Calculated properties

| Compound | Space group | System | Functional | Remark | Result |
|---|---|---|---|---|---|
| ZnAlPSe | R3m | - | DFT (r2SCAN) | - | bulk modulus divided by modulus of rigidity 1.89; v_l 5.81 km s⁻¹; transverse sound velocity 3.24 km s⁻¹; v_m 3.60 km s⁻¹; Debye temperature 386 K; minimum lattice thermal conductivity 0.88 W m-1 K-1 |
| In7GaP8 | F-43m | - | r2SCAN+rVV10 | - | elastic shear modulus 35.7 GPa; Young's modulus (Y) 92.1 GPa; Poisson ratio (ν) 0.29; theoretical density 4.70 g/cm³; modulus of hydrostatic compression 72.3 GPa; elastic anisotropy (universal index) 0.64 |
| NaAg₄Br₅ | No. 139 | - | DFT (r2SCAN) | - | lowest optical phonon frequency at Γ (imaginary shown as negative) 21.41 cm⁻¹ |
| LaCo₂Ge₂ | No. 139 | - | HISS | - | density of states within about 0.2 eV of the Fermi energy 0.244 states/eV per atom |
| Sc₂RuPt₃Si₄ | No. 115 | - | DFT (r2SCAN) | - | σ_abs/V for a small spherical nanoparticle in water at λ = 400–700 nm 15 μm²/μm³; σ_abs/V for a small spherical nanoparticle in water at λ = 700–1350 nm 6.0 μm²/μm³ |
| ordered Sn₀.₂₅Ge₀.₇₅ | No. 160 | +1% biaxial strain in the (0001) plane, other dimensions held | PBEsol+D3 | - | density of states within about 0.2 eV of the Fermi energy 0.072 states/eV per atom |
| Zr₂Pt₃In₂ | No. 166 | - | BEEF-vdW | - | enthalpy of formation -0.69 eV/atom |
| LaMn2GeC | Cmcm | - | DFT (r2SCAN) | - | modulus of the manganese nuclear quadrupole coupling e²Qq/h 49.1 MHz; frequency of the uppermost Mn NQR line 13.8 MHz; V_zz(Ge) 1.83 ×10²¹ V/m²; η of the EFG at Ge 0.90; modulus of the germanium nuclear quadrupole coupling e²Qq/h 8.66 MHz; frequency of the uppermost Ge NQR line 1.34 MHz |
| monoclinic HfO₂ | - | Lu_Hf–W_Hf | DFT (r2SCAN) | - | binding energy for Lu_Hf (q = -1) + W_Hf (q = +2) ⇌ (Lu_Hf–W_Hf) (q = +1) (positive = bound) 0.57 eV; binding energy for Lu_Hf (q = -1) + W_Hf (q = +1) ⇌ (Lu_Hf–W_Hf) (q = 0) (positive = bound) 0.32 eV; binding energy for Lu_Hf (q = -1) + W_Hf (q = 0) ⇌ (Lu_Hf–W_Hf) (q = -1) (positive = bound) 0.09 eV; binding energy for Lu_Hf (q = -1) + W_Hf (q = -1) ⇌ (Lu_Hf–W_Hf) (q = -2) (positive = bound) -0.26 eV |
| VZrPt2S8 | P3m1 | - | r2SCAN+D3(BJ) | - | average volume per atom 19.3 A^3/atom |
| Ta4Ge3P | R-3m | - | hybrid DFT (HSE06) | - | average volume per atom 17.3 A^3/atom |
| NaGdTiO4 | P4/nmm | - | r2SCAN and HSE06 | - | frequency of the most intense IR-active phonon 326 cm⁻¹; I_IR of the strongest band 2385 km/mol; IR intensity summed over all modes 7276 km/mol; ω_LO,max 912 cm⁻¹ |
| Pd₅InSe | No. 123 | - | DFT (r2SCAN) | - | σ_abs/V for a small spherical nanoparticle in water at λ = 400–700 nm 18 μm²/μm³; σ_abs/V for a small spherical nanoparticle in water at λ = 700–1350 nm 3.6 μm²/μm³ |
| SrMgRh | Pnma | - | DFT (r2SCAN) | - | wavelength at the reflectance minimum 400 nm; reflectance at the dip 50 % |
| MnNi6Zn | P-6m2 | neutral H interstitial, 24-atom cell | PBEsol+DMFT | - | largest paramagnetic-state d-shell local moment at long times 3.469 Bohr magnetons; max. instantaneous d moment 3.644 Bohr magnetons |
| CuMgVO4 | Cmcm | - | r2SCAN+SOC | The undoped crystal's own electrons and holes change the coefficient by 10 μV/K or more up to 10¹⁸ per cm³ at 900 K, and the second set's often at heavier doping and lower temperature too. Those values hang on the gap, and on giving electrons and holes the same relaxation time. r2SCAN usually makes a gap too narrow. HSE06 gives these bands a gap of 2.62 eV | Seebeck coefficient S (undoped, DOS scattering, 600 K) 166 μV/K; Seebeck coefficient S (undoped, DOS scattering, 900 K) 95 μV/K |
| Hf₃CO₄ | No. 63 | temperature: 300 | DFT (r2SCAN) | - | lattice thermal conductivity along [001] at 300 K obtained by solving the BTE with r2SCAN force constants 15.65 W m-1 K-1 |
| Nb₈Rh | No. 139 | - | DFT (r2SCAN) | - | elongation of the Wulff shape 1.03; ECS flatness 1; dominant facet family's share of the equilibrium crystal shape (ECS) area 36.8 %; mean surface energy of the equilibrium morphology 2.41 J/m^2; formation energy of a 5-nanometer particle 0.174 eV/atom; particle sphericity from the Wulff construction 0.95 |
| BaMgBiF | No. 129 | - | r2SCAN and r2SCAN+rVV10 | - | static ε_r 14.8 |
| Sr₂VN₃ | No. 63 | - | DFT (r2SCAN) | - | m*_DOS (electrons) 1.0 m_e; effective density of states at the conduction band edge at 300 K 2.6e+19 cm^-3; energy offset of the second conduction band from the first 0.85 eV; hole mass 2.3 m_e; m*_DOS,h 8.1 m_e; hole effective density of states (Nv) at 300 K 5.7e+20 cm^-3 |
| Al₃Rh₂ | No. 164 | - | DFT (r2SCAN) | - | average volume per atom 15.3 A^3/atom |
| Ra₄AsBr₄ | No. 12 | - | r2SCAN+rVV10 | - | interband contribution to ε_2 at 3 eV 2.1; interband contribution to ε_2 at 5 eV 2.0 |
| Na2CaZrSi2O7F2 | P21/c | Mg on Na's site, site 4e at 0.11 0.07 0.12 | r2SCAN with HSE06 band edges | - | unpaired electron count at charge +1 0.00; unpaired electron count at charge 0 1 |
| Co₂P₂O₇·2H₂O | No. 14 | - | r2SCAN+U | - | average Co Bader charge 1.50 e; average H Bader charge 0.63 e; average P Bader charge 3.87 e; average O Bader charge -1.47 e |
| a-In₀.₇₆Sn₀.₁₇Hf₀.₀₇O₁.₆₂ | - | - | r2SCAN+rVV10 | a learned potential made the glass | vibrational specific heat (harmonic, T = 100 K) 0.159 kJ/(kg K); vibrational specific heat (harmonic, T = 150 K) 0.230 kJ/(kg K); vibrational specific heat (harmonic, T = 200 K) 0.284 kJ/(kg K); vibrational specific heat (harmonic, T = 250 K) 0.324 kJ/(kg K); vibrational specific heat (harmonic, T = 300 K) 0.352 kJ/(kg K); vibrational specific heat (harmonic, T = 400 K) 0.387 kJ/(kg K) |
| Fe₂Zn₃ | No. 139 | - | DFT (r2SCAN) | - | enthalpy of formation -0.01 eV/atom |
| Ba2NF | P-3m1 | - | DFT (r2SCAN) | - | average Ba Bader charge 1.35 e; average N Bader charge -1.80 e; average F Bader charge -0.90 e |
| junction between MgS₁₋ₓTeₓ (x = 0.25) and MgSe (substrate: ZnSe₀.₀₆₂₅Te₀.₉₃₇₅(001)) | - | - | HSE06+SOC | - | conduction band offset ΔE_c (positive if lower in MgS₀.₇₅Te₀.₂₅) -0.143 eV; valence band offset ΔE_v (positive if lower in MgSe) 0.558 eV; calculated bandgap of MgS₀.₇₅Te₀.₂₅ 3.002 eV; calculated bandgap of MgSe 3.418 eV |
| As₂TeSe₂ | No. 166 | - | r2SCAN+rVV10 | - | electron eff. mass (ab plane) 0.083 m_e; effective mass of electrons along the crystallographic c axis 0.15 m_e |
| KNH2SeO3 | P21/c | - | r2SCAN+rVV10 | - | monolayer thickness excluding van der Waals radii 8.32 Å; bulk interlayer spacing 7.76 Å; minimum interlayer atom–atom distance 1.86 Å |
| PdSe₂/MoO₃ heterobilayer | - | - | r2SCAN+rVV10 with HSE06 band edges | unreliable, as it has next to no gap | conduction band offset ΔE_c (positive if lower in MoO₃) 1.44 eV |
| Ni₂₄Ir₅ | No. 217 | - | DFT (r2SCAN) | - | magnitude of the spin contribution to the nickel magnetic moment in the presence of SOC 0.84 Bohr magnetons; magnitude of the spin contribution to the iridium magnetic moment in the presence of SOC 0.84 Bohr magnetons; total spin mag. moment incl. SO coupling 22.94 μB per formula unit |